According to r²SCAN, trigonal Ca3Zn3S5Se in #156 has a volume of the unit cell (12 atoms) of 305.4 Å³.